Calculated properties

CaBiTe₂Br (space group C2/m) was studied in MACE-MPA-0 (machine-learned potential), where its Hill shear modulus equals 8.14 GPa, its VRH Young's modulus equals 21.02 GPa, its isotropic Poisson ratio (VRH) equals 0.291, its isotropic aggregate VP equals 2.343 km/s, its polycrystalline shear wave velocity equals 1.272 km/s and its Debye temperature from elastic wave velocities equals 125.1 K.
Interstitial O in AuSbO3 (space group C2/m) (in equilibrium with the phases into which the crystal would decompose) was studied in r²SCAN with HSE06 band edges (remark: further charges may be stable; The perfect crystal gains by a distortion that a defect or a carrier set off in another calculation, so it is probably unstable at 0 K, and these numbers are for the undistorted form), where its formation energy (EF = Eg/2) equals 1.86 eV.
Within r²SCAN+rVV10, Co₂MnTe₆ (space group C2/m) is found to have a calculated fundamental gap including spin–orbit effects of 0.00 eV.
Within DFT (r2SCAN), Y₃Ru₂Tl (space group P4/mmm) is found to have a lightness (L*) of 74, a colour parameter a* of 4, a CIELAB b* of 0.00 and a metric chroma C*ab of 4.